At the r2SCAN level, ScPd<sub>8</sub>Al<sub>2</sub> (Immm) shows an optical dielectric constant (real part, 633 nm) of -2.7 and an imaginary part of the dielectric function at 633 nm of 20.
According to TM, ordered Sn<sub>0.4</sub>Ge<sub>0.6</sub>Se<sub>0.2</sub>Te<sub>0.8</sub> (R3m) has an electron band mass of 0.38 m_0.
At the PBE0 level, Ge on Zr's site next to Ta on Zr's site in monoclinic ZrO2 (P21/c) (remark: some electrons of Ge_Zr–Ta_Zr(-2) may be the host's own) shows an E<sub>b</sub> ((Ge<sub>Zr</sub>–Ta<sub>Zr</sub>)<sup>2-</sup> from Ge<sub>Zr</sub><sup>2-</sup> + Ta<sub>Zr</sub><sup>0</sup>, energy cost of separating the pair) of 0.12 eV.
According to r2SCAN, NiAg<sub>2</sub>Zn<sub>5</sub> (I4/mmm) has a number of electrons in occupied 3d states per Ni atom of 9.1, a Ni 3d-band center vs. E<sub>F</sub> (occupied states) of -1.81 eV, a number of electrons in occupied 4d states per Ag atom of 9.9, an Ag 4d-band center vs. E<sub>F</sub> (occupied states) of -5.42 eV, a number of electrons in occupied 3d states per Zn atom of 10 and a Zn 3d-band center vs. E<sub>F</sub> (occupied states) of -7.82 eV.